DFT results

Compound & Space group & System & Functional & Remark & Thermoelectric power (TEP) at 900 K with doping of 1e+18 per cubic centimetre [μV K⁻¹] & Thermoelectric power (TEP) at 900 K with doping of 1e+19 per cubic centimetre [μV K⁻¹] & Thermoelectric power (TEP) at 900 K with doping of 1e+20 per cubic centimetre [μV K⁻¹] & Thermoelectric power (TEP) at 900 K with doping of 1e+21 per cubic centimetre [μV K⁻¹] \\
\hline
CuPtPS$_{2}$ & Cmc2$_{1}$ & valence-band holes & r2SCAN + SOC & The undoped crystal's own electrons and holes change the coefficient by 10 μV/K or more up to 10¹⁹ per cm³ at 300 K, up to 10¹⁹ at 600 K and up to 10²⁰ at 900 K, and the second set's often at heavier doping and lower temperature too. Those values, of which some even have their sign reversed, hang on the gap, and on giving electrons and holes the same relaxation time. r2SCAN usually makes a gap too narrow. HSE06 gives these bands a gap of 0.71 eV & -23 & -6 & 106 & 96 \\
AgAs$_{2}$ (silver arsenide) & P2$_{1}$/c & valence-band holes & HSE06 + SOC & - & 513 & 490 & 300 & 127 \\